Calculated properties

1. In2Au3Sn2 (C2/m): GGA-PBE unit cell volume 340.4 Å³, number of formula units Z 2, volume per atom 24.32 Å³
2. sillenite TiBi12O20: GGA-PBEsol unit cell volume (66 atoms) 1043 Å³
3. TiTaP (P-62m): r²SCAN unit cell volume (Z = 3) 133.7 Å³
4. Ta2C (Fd-3m): r²SCAN unit cell volume (Z = 16) 665.3 Å³
5. Li5NBr2 (No. 71): r²SCAN unit cell volume (Z = 2) 274.7 Å³
6. YCu2Al3 (P6/mmm): GGA-PBEsol unit cell volume (6 atoms) 97.28 Å³
7. PbSnTe2 (R-3m): r²SCAN unit cell volume (hexagonal axes) 806.7 Å³, number of atoms in the cell 24, volume per atom 33.61 Å³
8. layered monoclinic GeSe2: r2SCAN+rVV10 unit cell volume 1411 Å³, number of atoms in the cell 48
9. RbKS (P4/nmm): r²SCAN unit cell volume 201.7 Å³, number of formula units Z 2
10. Mn2PrSi2 (No. 139): r²SCAN unit cell volume 180.5 Å³, number of atoms in the cell 10
11. CaSc7V7O32S (No. 8): HSE unit cell volume 1129 Å³, number of formula units Z 2
12. ZrMoSe4 (P2/m): rev-vdW-DF2 unit cell volume (6 atoms) 131.9 Å³
13. ZrScMg (No. 107): HSE unit cell volume 141.4 Å³, number of formula units Z 2
14. alpha-SnO (P4/nmm): DFT-LDA unit cell volume (Z = 2) 66.67 Å³
15. Al2Ti6O (No. 225): GGA-PBEsol unit cell volume 528.1 Å³, number of atoms in the cell 36
16. Sn3Mn8Ca4Na4Sb5 (No. 25): r²SCAN unit cell volume 592.3 Å³, number of atoms in the cell 24
17. Cu2Fe5Cr (No. 139): GGA-PBEsol (remark: doubtful) unit cell volume (16 atoms) 173.3 Å³
18. Al4CuNi2 (No. 12): GGA-PBEsol unit cell volume (Z = 2) 188.5 Å³
19. CoMnSi4 (No. 123): HSE unit cell volume (6 atoms) 75.06 Å³, volume per atom 12.51 Å³
20. ZnO2 (No. 225): PET-OMAD-S (machine-learned potential) unit cell volume (12 atoms) 115.9 Å³
21. AlNb5HfN7 (No. 107): MACE-MPA-0 (machine-learned potential) unit cell volume 305.0 Å³, number of atoms in the cell 28, volume per atom 10.89 Å³
22. BeB2 (No. 166): GGA-PBE unit cell volume (hexagonal axes) 121.7 Å³, number of atoms in the cell 18
23. MgCd2Zn2S5 (Imm2): r²SCAN unit cell volume 447.9 Å³, number of formula units Z 2, volume per atom 22.39 Å³
24. Cd4Se3S (P-43m): PET-OMAD-S+D3(BJ) (machine-learned potential) unit cell volume 211.3 Å³, number of formula units Z 1
25. zinc-blende TaC: GGA-PBE unit cell volume 112.7 Å³, number of formula units Z 4
26. KSeO2F (No. 11): GGA-PBEsol unit cell volume 183.1 Å³, number of atoms in the cell 10, volume per atom 18.31 Å³
27. CeZr2GeO8 (I-42m): r²SCAN unit cell volume 282.7 Å³, number of formula units Z 2
28. MgDyB5O10 (No. 14): r²SCAN unit cell volume 601.8 Å³, number of formula units Z 4
29. AlNaSi (No. 129): WC unit cell volume 124.1 Å³, number of atoms in the cell 6
30. CaZnGe (P63/mmc): GGA-PBEsol unit cell volume 125.8 Å³, number of formula units Z 2, volume per atom 20.96 Å³
31. Ca4GdO10B3 (No. 8): r2SCAN0 unit cell volume 446.0 Å³, number of atoms in the cell 36
32. In2Y5Si2 (No. 64): r²SCAN unit cell volume 929.9 Å³, number of formula units Z 4, volume per atom 25.83 Å³